First-principles data

Q: What does r²SCAN+rVV10 give for monoclinic CrMnS4 (No. 12)?
A: The unscreened plasma energy of free electrons is 2.60 eV, the least unscreened plasma energy over polarisations is 2.20 eV, the lowest plasmon is 7.02 eV, the sunlight absorbed by an opaque piece is 61 %, the daylight through a 10 nm film is 42 % and the width of hyperbolic range is 0.00 eV.

Q: What does r2SCAN give for rhombohedral RuV3Zr2 (No. 166)?
A: The unscreened plasma energy of free electrons is 3.39 eV, the least unscreened plasma energy over polarisations is 3.12 eV, the lowest plasmon is 9.90 eV, the plasmonic quality −ε1/ε2 at 633 nm is 0.26, the sunlight absorbed by an opaque piece is 36 % and the daylight through a 10 nm film is 15 %.

Task: estimate the r2SCAN result for BaPdSi (P213).
Answer: unscreened plasma energy of free electrons 2.24 eV, lowest plasmon 11.02 eV, sunlight absorbed by an opaque piece 50 %, daylight through a 10 nm film 24 % and mean interband ε2 from 800 to 2500 nm 24

Task: estimate the r2SCAN result for monoclinic CuCa3Ge3 (No. 12).
Answer: unscreened plasma energy of free electrons 2.66 eV, least unscreened plasma energy over polarisations 1.72 eV, lowest plasmon 13.87 eV, sunlight absorbed by an opaque piece 57 %, daylight through a 10 nm film 26 % and width of hyperbolic range 0.22 eV

Task: estimate the r2SCAN result for tetragonal ZnAu3Cu12 (No. 123).
Answer: unscreened plasma energy of free electrons 7.89 eV, least unscreened plasma energy over polarisations 7.83 eV, plasmonic quality −ε1/ε2 at 633 nm 1.6, sunlight absorbed by an opaque piece 20 %, daylight through a 10 nm film 42 % and width of hyperbolic range 0.00 eV